{"compound": "Pd2Pt3Te", "space_group": "C2/m", "method": "DFT (r2SCAN)", "volume of the conventional unit cell [Å³]": 196.9, "number of atoms in the cell": 12}
{"compound": "Ag2PaS6Sc2", "space_group": "C2/m", "method": "DFT (r2SCAN)", "volume of the conventional unit cell [Å³]": 498.3, "number of atoms in the cell": 22, "volume per atom [Å³]": 22.65}